DFT results

- SrFe2ZrO6 (space group Pmn21), (010) surface, 11.0 Å film: DFT-HSE06 (remark: not the ground state) highest spin moment of any atom 3.984 μB
- wurtzite CdTe (space group P63mc), (11-20) surface, ending in CdTe over CdTe, from the bulk band edges: r²SCAN+rVV10 conduction band minimum below the vacuum level 4.23 eV [expt.: CdTe (zinc blende, F-43m): surface electron affinity = 4.28 eV (300 K)]
- C12H22CoN4O6 (space group P-1): r²SCAN+rVV10 K_0 18 GPa
- Mg3Zr2 (space group R-3m): DFT-HSE06 minimum optical phonon frequency ω_min at the Γ point (imaginary modes negative) 63.83 cm^-1
- Mn2CoAl (space group P4mm): DFT-r2SCAN ρ 6.35 g/cm3
- MgGe2Se3 (space group Immm, No. 71): r²SCAN with spin–orbit coupling (remark: The undoped crystal's own electrons and holes change the coefficient by 10 μV/K or more up to 10¹⁹ per cm³ at 900 K, and the second set's often at heavier doping and lower temperature too. Those values hang on the gap, and on giving electrons and holes the same relaxation time. r2SCAN usually makes a gap too narrow. HSE06 gives these bands a gap of 0.88 eV) intrinsic electron or hole concentration at 600 K 4.8e+16 cm^-3, intrinsic electron or hole concentration at 900 K 1e+18 cm^-3
- amorphous Si51N49 at 2.488 g/cm³: r²SCAN+rVV10 (remark: a learned potential made the glass) modulus of elasticity in tension 176.508 GPa, mean coordination number (MCN) 3.440, average bond distance 1.852 Å, energy of formation -0.791 eV per atom, hydrostatic stress (compression positive) -4.987 GPa
- Sr2Ge3O8 (space group C2/m, No. 12), negative charge carriers (e⁻): HSE06 with spin–orbit coupling maximum power factor divided by relaxation time at 300 K 2.6 ×10¹⁰ W/(m K² s), maximum power factor divided by relaxation time at 600 K 7.2 ×10¹⁰ W/(m K² s), maximum power factor divided by relaxation time at 900 K 13 ×10¹⁰ W/(m K² s)
- YPd (space group Pm-3m, No. 221): DFT-r2SCAN real relative permittivity (n² − k²) at 633 nm -6.8, imaginary permittivity ε″ at 633 nm 9.4
- Ga3In2Bi5 (space group I-4m2, No. 119), +2.4% biaxial strain in the (100) plane: PET-OMat-S (machine-learned potential) volume 37.5 Å³ per atom
- CeNCl (space group R-3m, No. 166): r²SCAN with spin–orbit coupling valence-band spin splitting 0.00 meV, linear-in-k valence-band spin-splitting parameter 0.00 eV Å, conduction-band spin splitting 0.00 meV, conduction-band spin-splitting coefficient α 0.00 eV Å
- CsAg2VO4 (space group I-42m, No. 121): DFT-r2SCAN unsigned quadrupole coupling constant (QCC) of O 2.40 MHz, highest nuclear quadrupole resonance frequency of oxygen 0.689 MHz
- CsBrF2 (space group R-3m, No. 166): DFT-r2SCAN enthalpy of formation -1.95 eV per atom
- InOBr (space group Pmmn): r²SCAN+rVV10 energy above the hull (EAH) 0.0 meV atom⁻¹, atomization energy per atom 3.84 eV per atom, ρ 5.49 g/cm3
- Li2P2S6 (space group C2/m): DFT-r2SCAN hole effective mass at 9° from the normal to the ab plane 0.70 m_e, hole effective mass along b 1.6 m_e, hole mass 9° off the a-axis 2.4 m_e
- CaLu2Au3 (space group P4/mmm, No. 123): DFT-r2SCAN calculated band-gap energy 0.00 eV
- Sr3Pd2Sn2 (space group Pbcm, No. 57): DFT-r2SCAN average Bader charge of Sr 1.33 e, average Bader charge of Pd -1.04 e, average Bader charge of Sn -0.95 e
- TlMnF6 (space group P-1, No. 2): DFT-HSE06 calculated band-gap energy 3.25 eV
- BaSi2O2N2 (space group Pbcn, No. 60): DFT-r2SCAN unsigned quadrupole coupling constant (QCC) of N 1.79 MHz, highest nuclear quadrupole resonance frequency of nitrogen 1.38 MHz
- La2In3Sn3 (space group Pmmm): DFT-r2SCAN K_0 57 GPa
- Ba2CaWO6 (space group I4/m, No. 87), Ca-on-Ba antisite (Ca_Ba): r²SCAN with HSE06 band edges ε(+/0) − E_v 0.86 eV, E_c − ε(+/0) 3.47 eV
- KAgMnBr6 (space group P312): r²SCAN+U+rVV10 net spin moment 0.00 μ_B/atom
- VCuGa2 (space group P4/mmm): r²SCAN-L DOS within ~0.2 eV of E_F 0.328 states/eV per atom, mean magnitude of the group velocity on the Fermi surface 4.408 10⁵ m/s
- AuGe4BiSb4 (space group P2, No. 3), at 3 GPa: optPBE-vdW volume 24.7 Å³ per atom
- Pd4PtAu (space group P4/mmm, No. 123): DFT-r2SCAN Curie temperature (Tc) 300 K, T_MFA 423 K, Curie-Weiss temperature θ_CW 420 K, energy span of the magnon dispersion 544 meV
- TiAl3-type Pd3In: DFT-PBEsol DOS within ~0.2 eV of E_F 0.443 states/eV per atom, mean magnitude of the group velocity on the Fermi surface 5.910 10⁵ m/s
- Ir4Co5Ni (space group P-6m2): MACE-MPA-0 (machine-learned potential) volume 12.7 Å³ per atom
- ScZrS2 (space group R3m): DFT-r2SCAN width of the hyperbolic region 0.00 eV, average imaginary part of the interband relative permittivity (800–2500 nm) 30
- AgCuNiF6 (space group P-31c, No. 163): r²SCAN+U net spin moment 0.00 μ_B/atom
- Fr2NbBr5Cl (space group I4mm, No. 107): r²SCAN+rVV10 electric field gradient V_zz at Cl 5.89 ×10²¹ V/m², asymmetry parameter η of the Cl EFG tensor 0.00, unsigned quadrupole coupling constant (QCC) of Cl 11.6 MHz, highest nuclear quadrupole resonance frequency of chlorine 5.82 MHz
- NbCu (space group Cmcm): DFT-r2SCAN (remark: metallic, and in good metals electrons carry most of the heat) electronic thermal conductivity κ_e at 300 K estimated using the Wiedemann-Franz law 25 W/(m·K), K/μ 3.48, compressional wave velocity 5.23 km/s, sound velocity v_T (shear mode) 2.38 km/s, average acoustic velocity 2.69 km/s, Θ_D 326 K, minimum lattice thermal conductivity 0.92 W/(m·K)
- Rh3CuB2 (space group Ibam, No. 72): DFT-r2SCAN Fermi-level DOS projected onto Rh 4d orbitals (per eV per Rh atom) 0.63, Fermi-level DOS projected onto Cu 3d orbitals (per eV per Cu atom) 0.16, Fermi-level DOS projected onto B 2p orbitals (per eV per B atom) 0.12